K2PbBr6 (#87) was studied in PET-OMat-S+D3(BJ) (machine-learned potential), where its unit-cell volume (Z = 2) equals 597.6 Å³ and its volume per atom equals 33.20 Å³.

Within r2SCAN meta-GGA, Zr3HfO8 (#215) is found to have a unit-cell volume of 133.3 Å³, a number of formula units Z of 1 and a volume per atom of 11.11 Å³.

Within DFT (PBE), alpha-PbO2-type GeO2 is found to have a unit-cell volume (Z = 4) of 116.0 Å³ and a volume per atom of 9.667 Å³.

Within r2SCAN meta-GGA, CaLaGa3OS6 (#4) is found to have a unit-cell volume (24 atoms) of 527.5 Å³.

Within PET-OMAD-S (machine-learned potential), B4As3P (#8) is found to have a unit-cell volume of 209.7 Å³ and a number of atoms in the cell of 16.

Within DFT (PBEsol), Ba2IrO6 (#225) is found to have a unit-cell volume of 527.4 Å³ and a number of atoms in the cell of 36.

SrSnO3 (#12) was studied in rigid-ion Morse (force field) (remark: doubtful: it relaxed to a cell whose proportions differ from the given one's by over 8%), where its unit-cell volume equals 294.2 Å³ and its number of formula units Z equals 4.

W2SSeTe2 (P3m1) was studied in rev-vdW-DF2, where its unit-cell volume equals 133.3 Å³ and its number of formula units Z equals 1.

Within r2SCAN+rVV10, YCu3I6 (Pmn21) is found to have a unit-cell volume (20 atoms) of 646.8 Å³ and a volume per atom of 32.34 Å³.

Within r2SCAN meta-GGA, Cs2RbPuF6 (#225) is found to have a unit-cell volume (Z = 4) of 957.6 Å³.

Tl4CuAg3S4 (I-42m) was studied in r2SCAN+rVV10, where its unit-cell volume (Z = 2) equals 538.9 Å³ and its volume per atom equals 22.46 Å³.

CaIn2Te4 (#66) was studied in r2SCAN+rVV10, where its unit-cell volume (28 atoms) equals 949.8 Å³.